Within HSE06, W_La in hexagonal lanthana (P-3m1) is found to have a zero-phonon line (ZPL) for hole capture at q = +2 of 3.17 eV, a lattice relaxation energy for hole capture by the +2 charge state of 1.18 eV, an average phonon energy for hole capture in charge state +2 of 66 meV, a Huang–Rhys factor (lower bound) for hole capture in the +2 charge state of 17.9, a crossing-point barrier for nonradiative multiphonon hole capture by the center in charge state +2 of 0.84 eV and a peak emission energy Eem for hole capture at charge +2 (if radiative) of 1.99 eV.

Si_N in chalcopyrite beryllium silicon nitride was studied in r2SCAN with HSE06 band edges, where its zero-phonon line (ZPL) for hole capture at q = -1 equals 3.80 eV, its lattice relaxation energy for hole capture by the -1 charge state equals 0.59 eV, its average phonon energy for hole capture in charge state -1 equals 104 meV, its Huang–Rhys factor (lower bound) for hole capture in the -1 charge state equals 5.7, its crossing-point barrier for nonradiative multiphonon hole capture by the center in charge state -1 equals 4.33 eV and its peak emission energy Eem for hole capture at charge -1 (if radiative) equals 3.21 eV.

I_Te in Ba2Ge2Te5 (Pna21) (4a position with (x, y, z) = (0.08, 0.7, 0.55)) was studied in r2SCAN+rVV10 with HSE06 band edges, where its zero-phonon line (ZPL) for hole capture at q = 0 equals 1.08 eV, its lattice relaxation energy for hole capture by the 0 charge state equals 0.26 eV, its average phonon energy for hole capture in charge state 0 equals 13 meV, its Huang–Rhys factor (lower bound) for hole capture in the 0 charge state equals 20.5, its crossing-point barrier for nonradiative multiphonon hole capture by the center in charge state 0 equals 0.65 eV and its peak emission energy Eem for hole capture at charge 0 (if radiative) equals 0.82 eV.

Within r2SCAN with HSE06 band edges, O_i in Ba3N8O6P6 (P-3) is found to have a zero-phonon line (ZPL) for electron capture at q = -1 of 4.23 eV, a relaxation energy for electron capture in charge state -1 of 1.17 eV, an average phonon energy for electron capture in charge state -1 of 85 meV, a lower-bound estimate of the Huang–Rhys parameter S for electron trapping in charge state -1 of 13.7, a classical electron capture barrier for charge state -1 of 2.00 eV and a luminescence peak if a centre of charge -1 captures an electron radiatively of 3.06 eV.

H_i in cesium peroxide (Immm) was studied in r2SCAN+rVV10 with HSE06 band edges (remark: further charges may be stable), where its zero-phonon line (ZPL) for electron capture at q = 0 equals 2.14 eV, its relaxation energy for electron capture in charge state 0 equals 0.86 eV, its average phonon energy for electron capture in charge state 0 equals 86 meV, its classical electron capture barrier for charge state 0 equals 0.48 eV, its luminescence peak if a centre of charge 0 captures an electron radiatively equals 1.28 eV and its emission FWHM at room temperature for electron capture in charge state 0 equals 0.66 eV.

Sr_Ag in Ag4P2S7 (C2/c) (site (0.04, 0.22, 0.05), multiplicity 8, Wyckoff letter f) was studied in r2SCAN with HSE06 band edges, where its zero-phonon line (ZPL) for hole capture at q = -1 equals 1.47 eV, its lattice relaxation energy for hole capture by the -1 charge state equals 0.46 eV, its average phonon energy for hole capture in charge state -1 equals 28 meV, its crossing-point barrier for nonradiative multiphonon hole capture by the center in charge state -1 equals 0.55 eV, its peak emission energy Eem for hole capture at charge -1 (if radiative) equals 1.01 eV and its PL FWHM (300 K, hole capture, initial charge -1) equals 0.38 eV.

Li on Mg's site in MgSnN2 (Pna21) was studied in r2SCAN with HSE06 band edges (remark: further charges may be stable), where its zero-phonon line (ZPL) for electron capture at q = 0 equals 1.53 eV, its relaxation energy for electron capture in charge state 0 equals 0.54 eV, its average phonon energy for electron capture in charge state 0 equals 48 meV, its lower-bound estimate of the Huang–Rhys parameter S for electron trapping in charge state 0 equals 11.1, its classical electron capture barrier for charge state 0 equals 0.46 eV and its luminescence peak if a centre of charge 0 captures an electron radiatively equals 1.00 eV.

Sb on Mg's site in wurtzite-derived Mg2SbN3 (Cmc21) was studied in r2SCAN with HSE06 band edges (remark: further charges may be stable), where its zero-phonon line (ZPL) for hole capture at q = +2 equals 1.42 eV, its lattice relaxation energy for hole capture by the +2 charge state equals 0.53 eV, its average phonon energy for hole capture in charge state +2 equals 67 meV, its Huang–Rhys factor (lower bound) for hole capture in the +2 charge state equals 7.9, its crossing-point barrier for nonradiative multiphonon hole capture by the center in charge state +2 equals 0.38 eV and its peak emission energy Eem for hole capture at charge +2 (if radiative) equals 0.89 eV.

Within r2SCAN+rVV10 with HSE06 band edges, F on Te's site in CuAlTe2 (I-42d) is found to have a zero-phonon line (ZPL) for hole capture at q = 0 of 1.23 eV, a lattice relaxation energy for hole capture by the 0 charge state of 0.54 eV, an average phonon energy for hole capture in charge state 0 of 21 meV, a Huang–Rhys factor (lower bound) for hole capture in the 0 charge state of 25.8, a crossing-point barrier for nonradiative multiphonon hole capture by the center in charge state 0 of 0.22 eV and a peak emission energy Eem for hole capture at charge 0 (if radiative) of 0.69 eV.

Within r2SCAN with HSE06 band edges, Sn on Bi's site in AgBi3O2(PO4)2 (P1) (site 1a at 0.18 0.59 0.07) is found to have a zero-phonon line (ZPL) for electron capture at q = 0 of 2.38 eV, a relaxation energy for electron capture in charge state 0 of 1.11 eV, an average phonon energy for electron capture in charge state 0 of 58 meV, a lower-bound estimate of the Huang–Rhys parameter S for electron trapping in charge state 0 of 19.2, a classical electron capture barrier for charge state 0 of 0.37 eV and a luminescence peak if a centre of charge 0 captures an electron radiatively of 1.28 eV.

O on F's site in NaAgZnF4 (Imma) (site 8h at 0 0.05 0.24) was studied in r2SCAN with HSE06 band edges (remark: further charges may be stable), where its zero-phonon line (ZPL) for hole capture at q = -1 equals 1.92 eV, its lattice relaxation energy for hole capture by the -1 charge state equals 0.70 eV, its crossing-point barrier for nonradiative multiphonon hole capture by the center in charge state -1 equals 0.52 eV and its peak emission energy Eem for hole capture at charge -1 (if radiative) equals 1.21 eV.

Ge vacancy in Ag2ZnGeSe4 (I-4) was studied in r2SCAN with HSE06 band edges (remark: further charges may be stable), where its zero-phonon line (ZPL) for electron capture at q = +1 equals 0.75 eV and its relaxation energy for electron capture in charge state +1 equals 0.64 eV.